Calculated properties

1. GaBPSb (space group P3m1), +3% biaxial strain in the (0001) plane, other dimensions held: DFT-PBEsol ⟨d_NN⟩ 2.182 Å, shortest bond length from Ga to its first coordination sphere 2.379 Å, maximum first-shell bond length around gallium 2.379 Å
2. Cu (space group Fm-3m), +2.25% biaxial strain in the (001) plane, other dimensions held: DFT-PBEsol ⟨d_NN⟩ 2.548 Å, shortest bond length from Cu to its first coordination sphere 2.548 Å, maximum first-shell bond length around copper 2.576 Å
3. WSiC2 (space group R3m), (11-20) surface, 4.6 Å film: DFT-PBEsol ⟨d_NN⟩ 1.867 Å, geometric slab thickness excluding atomic radii 3.261 Å, minimum distance between any two atoms 1.801 Å
4. SnTi2Ba3O9 (space group Cmmm), +3.38% shear strain between [010] and [100]: DFT-r2SCAN ⟨d_NN⟩ 2.152 Å, shortest bond length from O to its first coordination sphere 1.938 Å, maximum first-shell bond length around oxygen 2.115 Å